When intermetallic CaSn3 [P4mm, tetragonal] is calculated with r2SCAN, the Ca-site Vzz is -0.02 ×10²¹ V/m². When NbV5Sn2 [P-4m2] is calculated with r2SCAN, the Nb-site Vzz is 3.99 ×10²¹ V/m², the (Vxx − Vyy)/Vzz at the Nb site is 0.27, the Nb quadrupolar coupling constant CQ (absolute value) is 30.9 MHz, the highest nuclear quadrupole resonance frequency of niobium is 5.12 MHz, the Sn-site Vzz is -3.88 ×10²¹ V/m² and the (Vxx − Vyy)/Vzz at the Sn site is 0.15. We ran r2SCAN on the sodium thallium scandium fluoride NaTl2Sc3F12 [R-3m, rhombohedral] and found that its Sc-site Vzz is -3.24 ×10²¹ V/m², its (Vxx − Vyy)/Vzz at the Sc site is 0.11, its Sc quadrupolar coupling constant CQ (absolute value) is 17.2 MHz and its highest nuclear quadrupole resonance frequency of scandium is 3.68 MHz. We ran r2SCAN+rVV10 on Am2Se2S [Cmcm] and found that its Se-site Vzz is 3.17 ×10²¹ V/m², its (Vxx − Vyy)/Vzz at the Se site is 0.37, its S-site Vzz is 1.28 ×10²¹ V/m², its (Vxx − Vyy)/Vzz at the S site is 0.81, its S quadrupolar coupling constant CQ (absolute value) is 2.14 MHz and its highest nuclear quadrupole resonance frequency of sulfur is 1.18 MHz. When silver bismuthate (AgBiO3) [C2/m, monoclinic] is calculated with r2SCAN, the Ag-site Vzz is 5.75 ×10²¹ V/m², the (Vxx − Vyy)/Vzz at the Ag site is 0.80, the Bi-site Vzz is 13.0 ×10²¹ V/m², the (Vxx − Vyy)/Vzz at the Bi site is 0.49, the Bi quadrupolar coupling constant CQ (absolute value) is 133 MHz and the highest nuclear quadrupole resonance frequency of bismuth is 21.7 MHz. We ran r2SCAN+rVV10 on K2PdI4 [I4/mmm] and found that its K-site Vzz is -0.24 ×10²¹ V/m², its (Vxx − Vyy)/Vzz at the K site is 0.00, its K quadrupolar coupling constant CQ (absolute value) is 0.345 MHz, its highest nuclear quadrupole resonance frequency of potassium is 0.173 MHz, its I-site Vzz is 52.3 ×10²¹ V/m² and its (Vxx − Vyy)/Vzz at the I site is 0.11. When Sr3CaPd2 [C2/m] is calculated with r2SCAN+rVV10, the Ca-site Vzz is -1.69 ×10²¹ V/m², the (Vxx − Vyy)/Vzz at the Ca site is 0.88, the Ca quadrupolar coupling constant CQ (absolute value) is 1.67 MHz and the highest nuclear quadrupole resonance frequency of calcium is 0.327 MHz. We ran r2SCAN on intermetallic Na4AuTl [Fmmm, orthorhombic] and found that its Tl-site Vzz is -10.2 ×10²¹ V/m² and its (Vxx − Vyy)/Vzz at the Tl site is 0.11. We ran r2SCAN on intermetallic Sc8Fe2Al [C2/m, monoclinic] and found that its Fe-site Vzz is 2.82 ×10²¹ V/m², its (Vxx − Vyy)/Vzz at the Fe site is 0.35, its Al-site Vzz is 1.31 ×10²¹ V/m², its (Vxx − Vyy)/Vzz at the Al site is 0.30, its Al quadrupolar coupling constant CQ (absolute value) is 4.65 MHz and its highest nuclear quadrupole resonance frequency of aluminum is 1.37 MHz. We ran r2SCAN on Mg2BO3F [R-3c, rhombohedral] and found that its Mg-site Vzz is -0.22 ×10²¹ V/m², its (Vxx − Vyy)/Vzz at the Mg site is 0.00, its Mg quadrupolar coupling constant CQ (absolute value) is 1.04 MHz, its highest nuclear quadrupole resonance frequency of magnesium is 0.312 MHz, its B-site Vzz is 2.69 ×10²¹ V/m² and its (Vxx − Vyy)/Vzz at the B site is 0.00. We ran r2SCAN on intermetallic TaRu2Zn [P4/mmm, tetragonal] and found that its Ta-site Vzz is -7.55 ×10²¹ V/m², its (Vxx − Vyy)/Vzz at the Ta site is 0.00, its Ta quadrupolar coupling constant CQ (absolute value) is 578 MHz, its highest nuclear quadrupole resonance frequency of tantalum is 124 MHz, its Ru-site Vzz is -6.59 ×10²¹ V/m² and its (Vxx − Vyy)/Vzz at the Ru site is 0.38. We ran r2SCAN on the cesium technetium fluoride Cs2TcF7 [C2/c, monoclinic] and found that its Cs-site Vzz is 7.13 ×10²¹ V/m², its (Vxx − Vyy)/Vzz at the Cs site is 0.54, its Cs quadrupolar coupling constant CQ (absolute value) is 0.591 MHz, its highest nuclear quadrupole resonance frequency of cesium is 0.123 MHz, its Tc-site Vzz is -13.0 ×10²¹ V/m² and its (Vxx − Vyy)/Vzz at the Tc site is 0.26. We ran r2SCAN on the yttrium aluminum telluride Y4AlTe [Pnma, orthorhombic] and found that its Al-site Vzz is -1.41 ×10²¹ V/m², its (Vxx − Vyy)/Vzz at the Al site is 0.74, its Al quadrupolar coupling constant CQ (absolute value) is 5.01 MHz, its highest nuclear quadrupole resonance frequency of aluminum is 1.38 MHz, its Te-site Vzz is -5.72 ×10²¹ V/m² and its (Vxx − Vyy)/Vzz at the Te site is 0.41. We ran r2SCAN on intermetallic Ca6RhAg2 [P-62m, hexagonal] and found that its Rh-site Vzz is 5.70 ×10²¹ V/m², its (Vxx − Vyy)/Vzz at the Rh site is 0.00, its Ag-site Vzz is 0.60 ×10²¹ V/m² and its (Vxx − Vyy)/Vzz at the Ag site is 0.00. When InPS4 [C222_1, orthorhombic] is calculated with r2SCAN+rVV10, the In-site Vzz is -11.5 ×10²¹ V/m², the (Vxx − Vyy)/Vzz at the In site is 0.49, the In quadrupolar coupling constant CQ (absolute value) is 214 MHz, the highest nuclear quadrupole resonance frequency of indium is 34.9 MHz, the P-site Vzz is -0.50 ×10²¹ V/m² and the (Vxx − Vyy)/Vzz at the P site is 0.50. We ran r2SCAN on Ca2ScZrO6 [P21/c] and found that its Ca-site Vzz is 2.35 ×10²¹ V/m², its (Vxx − Vyy)/Vzz at the Ca site is 0.90, its Ca quadrupolar coupling constant CQ (absolute value) is 2.32 MHz, its highest nuclear quadrupole resonance frequency of calcium is 0.453 MHz, its Sc-site Vzz is -1.03 ×10²¹ V/m² and its (Vxx − Vyy)/Vzz at the Sc site is 0.93. When BaPtAuBiSb [P21/m] is calculated with r2SCAN+rVV10, the Ba-site Vzz is 2.72 ×10²¹ V/m², the (Vxx − Vyy)/Vzz at the Ba site is 0.02, the Ba quadrupolar coupling constant CQ (absolute value) is 15.5 MHz, the highest nuclear quadrupole resonance frequency of barium is 7.77 MHz, the Bi-site Vzz is -31.3 ×10²¹ V/m² and the (Vxx − Vyy)/Vzz at the Bi site is 0.00. When C18H10Cl2N2O [P-1, triclinic] is calculated with r2SCAN+rVV10, the O-site Vzz is -16.7 ×10²¹ V/m², the (Vxx − Vyy)/Vzz at the O site is 0.22, the O quadrupolar coupling constant CQ (absolute value) is 10.4 MHz and the highest nuclear quadrupole resonance frequency of oxygen is 3.08 MHz. When the barium platinum ruthenium oxide Ba2Pt3RuO12 [R-3m, rhombohedral] is calculated with r2SCAN, the Ba-site Vzz is -3.62 ×10²¹ V/m², the (Vxx − Vyy)/Vzz at the Ba site is 0.02, the Ba quadrupolar coupling constant CQ (absolute value) is 20.6 MHz, the highest nuclear quadrupole resonance frequency of barium is 10.3 MHz, the Ru-site Vzz is -3.04 ×10²¹ V/m² and the (Vxx − Vyy)/Vzz at the Ru site is 0.03. We ran r2SCAN on Nb4Co5Bi5 [I-4] and found that its Nb-site Vzz is -1.07 ×10²¹ V/m², its (Vxx − Vyy)/Vzz at the Nb site is 0.19, its Nb quadrupolar coupling constant CQ (absolute value) is 8.31 MHz and its highest nuclear quadrupole resonance frequency of niobium is 1.38 MHz. When the neodymium indium germanide Nd2InGe2 [P4/mbm, tetragonal] is calculated with r2SCAN, the In-site Vzz is -8.87 ×10²¹ V/m², the (Vxx − Vyy)/Vzz at the In site is 0.00, the In quadrupolar coupling constant CQ (absolute value) is 165 MHz, the highest nuclear quadrupole resonance frequency of indium is 27.6 MHz, the Ge-site Vzz is -11.0 ×10²¹ V/m² and the (Vxx − Vyy)/Vzz at the Ge site is 0.09. When the yttrium nickel silicide Y3Ni6Si2 [Im-3m, cubic] is calculated with r2SCAN, the Y-site Vzz is 6.20 ×10²¹ V/m², the (Vxx − Vyy)/Vzz at the Y site is 0.00, the Ni-site Vzz is 1.82 ×10²¹ V/m², the (Vxx − Vyy)/Vzz at the Ni site is 0.26, the Ni quadrupolar coupling constant CQ (absolute value) is 7.13 MHz and the highest nuclear quadrupole resonance frequency of nickel is 3.60 MHz. We ran r2SCAN+U on the copper manganese oxide CuMn3O8 [R-3m, rhombohedral] and found that its Cu-site Vzz is 7.01 ×10²¹ V/m², its (Vxx − Vyy)/Vzz at the Cu site is 0.30, its Cu quadrupolar coupling constant CQ (absolute value) is 37.3 MHz, its highest nuclear quadrupole resonance frequency of copper is 18.9 MHz, its Mn-site Vzz is -3.20 ×10²¹ V/m² and its (Vxx − Vyy)/Vzz at the Mn site is 0.80. When KSrPmCl6 [P-31c] is calculated with r2SCAN+rVV10, the K-site Vzz is 0.59 ×10²¹ V/m², the (Vxx − Vyy)/Vzz at the K site is 0.00, the K quadrupolar coupling constant CQ (absolute value) is 0.854 MHz, the highest nuclear quadrupole resonance frequency of potassium is 0.427 MHz, the Sr-site Vzz is 2.30 ×10²¹ V/m² and the (Vxx − Vyy)/Vzz at the Sr site is 0.00. When KSrUBr6 [P-31c] is calculated with r2SCAN+U, the K-site Vzz is 0.199 ×10²¹ V/m², the (Vxx − Vyy)/Vzz at the K site is 0.00, the K quadrupolar coupling constant CQ (absolute value) is 0.290 MHz, the highest nuclear quadrupole resonance frequency of potassium is 0.145 MHz, the Sr-site Vzz is 1.29 ×10²¹ V/m² and the (Vxx − Vyy)/Vzz at the Sr site is 0.00. When Pd7InSb2P2 [I4/mmm] is calculated with r2SCAN, the In-site Vzz is 1.38 ×10²¹ V/m², the (Vxx − Vyy)/Vzz at the In site is 0.00, the In quadrupolar coupling constant CQ (absolute value) is 25.7 MHz, the highest nuclear quadrupole resonance frequency of indium is 4.29 MHz, the Sb-site Vzz is -8.66 ×10²¹ V/m² and the (Vxx − Vyy)/Vzz at the Sb site is 0.00. When the lanthanum manganese iridium arsenide La2MnIr3As4 [P-4m2, tetragonal] is calculated with r2SCAN, the La-site Vzz is 1.58 ×10²¹ V/m², the (Vxx − Vyy)/Vzz at the La site is 0.55, the La quadrupolar coupling constant CQ (absolute value) is 7.88 MHz, the highest nuclear quadrupole resonance frequency of lanthanum is 1.64 MHz and the Mn-site Vzz is 0.45 ×10²¹ V/m². When intermetallic BaMgCu2 [P6_3/mmc, hexagonal] is calculated with r2SCAN, the Ba-site Vzz is -8.97 ×10²¹ V/m², the (Vxx − Vyy)/Vzz at the Ba site is 0.00, the Ba quadrupolar coupling constant CQ (absolute value) is 51.2 MHz, the highest nuclear quadrupole resonance frequency of barium is 25.6 MHz, the Mg-site Vzz is 2.85 ×10²¹ V/m² and the (Vxx − Vyy)/Vzz at the Mg site is 0.00. We ran r2SCAN on intermetallic RhPdZn2 [P4/mmm, tetragonal] and found that its Rh-site Vzz is 1.20 ×10²¹ V/m², its (Vxx − Vyy)/Vzz at the Rh site is 0.00, its Pd-site Vzz is -2.68 ×10²¹ V/m², its (Vxx − Vyy)/Vzz at the Pd site is 0.00, its Pd quadrupolar coupling constant CQ (absolute value) is 42.7 MHz and its highest nuclear quadrupole resonance frequency of palladium is 12.8 MHz. We ran r2SCAN+rVV10 on Sr6TeS4 [Cmcm, orthorhombic] and found that its Te-site Vzz is -11.1 ×10²¹ V/m² and its (Vxx − Vyy)/Vzz at the Te site is 0.94. When Ca3MgAg2 [P4/mmm] is calculated with r2SCAN, the Mg-site Vzz is -0.25 ×10²¹ V/m², the (Vxx − Vyy)/Vzz at the Mg site is 0.00, the Mg quadrupolar coupling constant CQ (absolute value) is 1.23 MHz, the highest nuclear quadrupole resonance frequency of magnesium is 0.368 MHz, the Ag-site Vzz is -1.12 ×10²¹ V/m² and the (Vxx − Vyy)/Vzz at the Ag site is 0.00. We ran r2SCAN+U on the magnesium zinc nickel oxide Mg30ZnNiO32 [P4/mmm, tetragonal] and found that its Zn-site Vzz is -0.044 ×10²¹ V/m², its (Vxx − Vyy)/Vzz at the Zn site is 0.00, its Zn quadrupolar coupling constant CQ (absolute value) is 0.129 MHz, its highest nuclear quadrupole resonance frequency of zinc is 0.039 MHz, its Ni-site Vzz is 0.104 ×10²¹ V/m² and its (Vxx − Vyy)/Vzz at the Ni site is 0.00.